First-principles data

According to DFT-r2SCAN, the 99Ru Mössbauer resonance in rhombohedral RuRh$_2$IrGa$_4$ intermetallic (R$\bar{3}$m, rhombohedral) has an isomer shift against Ru metal (Ru) of -0.65 mm/s, a quadrupole coupling (Ru) of -0.10 mm/s, a field gradient Vzz (Ru) of -1.27 ×10²¹ V/m² and a field gradient's asymmetry (Ru) of 0.00.
According to DFT-HSE06, orthorhombic Mg$_2$PtPd intermetallic (Cmmm, orthorhombic) has a density of states within about 0.2 eV of the Fermi level of 0.178 states/eV per atom, a mean Fermi velocity of 12.43 10⁵ m/s, a shear modulus (Hill average) of 54.93 GPa, a Young's modulus (Hill average) of 142.4 GPa, a Poisson's ratio (Hill average) of 0.296 and a longitudinal speed of sound in a polycrystal of 4.512 km/s.